Calculated properties

- InSe (space group Cm): rVV10 unit-cell volume (Z = 4) 245.2 Å³
- trigonal Sc3Sb2S (space group P-3m1): DFT-r2SCAN unit-cell volume (Z = 1) 136.1 Å³
- tetragonal InPS4 (space group I-4): MACE-MPA-0 (machine-learned potential) unit-cell volume 305.8 Å³, number of formula units Z 2
- monoclinic Sr2CoReO6 (space group P21/c): DFT-PBEsol (remark: not the ground state) unit-cell volume 238.8 Å³, number of formula units Z 2, volume per atom 11.94 Å³
- monoclinic Cd2P2O7 (space group C2/m): DFT-r2SCAN unit-cell volume (22 atoms) 274.6 Å³
- HfPd2In (space group P4/mmm): DFT-HSE06 unit-cell volume (4 atoms) 72.89 Å³
- trigonal Sc3GeTe2 (space group P-3m1): r2SCAN+rVV10 unit-cell volume (6 atoms) 143.0 Å³
- monoclinic Ag2Te (space group P21/c): DFT-HSE06 unit-cell volume 306.7 Å³, number of atoms in the cell 12
- tetragonal LaMg2Si2 (space group P4/mmm): DFT-r2SCAN unit-cell volume (Z = 1) 108.6 Å³
- In5GaAs2Sb4 (space group C2): DFT-r2SCAN unit-cell volume 762.8 Å³, number of formula units Z 2, volume per atom 31.78 Å³
- monoclinic TaPt2Se3Te3 (space group Cm): r2SCAN+D3(BJ) unit-cell volume (Z = 2) 446.5 Å³
- tetragonal Fe2Pt (space group I4/mmm): DFT-r2SCAN unit-cell volume 79.38 Å³, number of formula units Z 2
- monoclinic Mg2GeS3 (space group P21/c): HSE06+D3 unit-cell volume 422.6 Å³, number of atoms in the cell 24, volume per atom 17.61 Å³
- rhombohedral Sr3Y(BO3)3 (space group R-3): DFT-r2SCAN unit-cell volume (hexagonal axes) 1244 Å³, number of atoms in the cell 96, volume per atom 12.96 Å³
- tetragonal Ba4CaSc3Sb4 (space group I-42m): DFT-r2SCAN unit-cell volume (24 atoms) 851.0 Å³
- hexagonal SrPdCu4 (space group P-6m2): DFT-r2SCAN unit-cell volume 97.16 Å³, number of atoms in the cell 6, volume per atom 16.19 Å³
- orthorhombic AuSn2Te3 (space group Immm): DFT-PBEsol unit-cell volume 330.4 Å³, number of atoms in the cell 12
- MnGe3Se4 (space group R3m): r2SCAN+rVV10 unit-cell volume (hexagonal axes, 24 atoms) 520.1 Å³, volume per atom 21.67 Å³
- tetragonal LaMnSi3 (space group I4mm): LAK unit-cell volume (10 atoms) 176.8 Å³
- Ca2La2AlGa3Si4 (space group Cm): PET-OMAD-S (machine-learned potential) unit-cell volume 520.4 Å³, number of atoms in the cell 24
- tetragonal LiAgMoO4 (space group I-4): DFT-PBEsol unit-cell volume 215.4 Å³, number of formula units Z 2
- Y12Co6Ge (space group Im-3): DFT-r2SCAN unit-cell volume 901.0 Å³, number of formula units Z 2, volume per atom 23.71 Å³
- Al3PAs2 (space group P-3m1): DFT-PBEsol unit-cell volume (Z = 1) 104.3 Å³
- tetragonal Cr4Mg (space group I4/m): DFT-HSE06 unit-cell volume (10 atoms) 122.7 Å³
- Hf3NbN3 (space group R3m): DFT-HSE06 unit-cell volume (hexagonal axes) 271.5 Å³, number of formula units Z 3
- tetragonal Cu3BrCl2 (space group I4/mmm): r2SCAN+rVV10 unit-cell volume 204.7 Å³, number of formula units Z 2
- tetragonal Rh2Au6Ga3 (space group I4/mmm): DFT-r2SCAN unit-cell volume 350.0 Å³, number of atoms in the cell 22
- hexagonal BaTiO3 (space group P63/mmc): DFT-PBE unit-cell volume (10 atoms) 149.5 Å³, volume per atom 14.95 Å³
- hexagonal Zr6OsBi2 (space group P-6): DFT-r2SCAN unit-cell volume 208.6 Å³, number of atoms in the cell 9, volume per atom 23.18 Å³
- Cd2AgInS4 (space group Cm): PET-MAD-S 1.6 (machine-learned potential) unit-cell volume 400.3 Å³, number of formula units Z 2
- cubic ZrHg3 (space group Pm-3m): r2SCAN+rVV10 unit-cell volume 85.05 Å³, number of formula units Z 1
- tetragonal MgBeC (space group P4/nmm): DFT-r2SCAN unit-cell volume 54.36 Å³, number of atoms in the cell 6